Simulation summary

Ca4ZrN3 [P21/m]
functional: r2SCAN
volume of the conventional unit cell: 314.2 Å³
number of formula units Z: 2
volume per atom: 19.64 Å³

Zr2Pt3Al [R-3m]
functional: r2SCAN
volume of the unit cell (hexagonal axes): 307.6 Å³
number of atoms in the cell: 18

WMoB2 [No. 109]
functional: r2SCAN
unit cell volume: 165.0 Å³
number of atoms in the cell: 16

Zr6Al2InN3 [Cmcm]
functional: PBEsol
unit cell volume: 787.9 Å³
number of formula units Z: 4
volume per atom: 16.42 Å³

Be2AsBr [I-42d]
functional: r2SCAN
cell volume V: 299.7 Å³
number of atoms in the cell: 16
volume per atom: 18.73 Å³

In5N3P2 [No. 166]
functional: r2SCAN
unit cell volume (hexagonal axes): 469.8 Å³
number of atoms in the cell: 30

TlO(OH) [No. 36]
functional: r²SCAN+rVV10
unit cell volume: 195.2 Å³
number of atoms in the cell: 16
volume per atom: 12.20 Å³

MnFeGa [Pnma]
functional: r2SCAN
volume of the conventional unit cell (12 atoms): 158.4 Å³
volume per atom: 13.20 Å³

La8As3PSe4 [No. 5]
functional: PET-OMAD-S (machine-learned potential)
cell volume: 896.1 Å³
number of atoms in the cell: 32

Ta7S12 [No. 12]
functional: r²SCAN+rVV10
cell volume V (38 atoms): 704.9 Å³

Zr5TiO12 [No. 7]
functional: r²SCAN+rVV10
volume of the conventional unit cell (36 atoms): 413.6 Å³

La2MgIr3Ge4 [P-4m2]
functional: r2SCAN
unit-cell volume (10 atoms): 194.6 Å³
volume per atom: 19.46 Å³

wurtzite magnesium selenide [No. 186]
functional: PET-OMat-S+D3(BJ) (machine-learned potential)
cell volume (4 atoms): 103.5 Å³

SnSi2 [No. 191]
functional: PBE
unit cell volume: 60.90 Å³
number of formula units Z: 1

MoSI [No. 216]
functional: r²SCAN+D4
cell volume (Z = 16): 1127 Å³

CeNb2O6 [No. 62]
functional: r²SCAN+U
cell volume: 468.4 Å³
number of formula units Z: 4